InGaAlSbP4 (No. 6) by LAK (remark: doubtful: it includes the strain energy of another functional's geometry) → ΔH_mix relative to InGaAl2P4 (Amm2) and InGaSb2P4 (Amm2) 28.41 meV/atom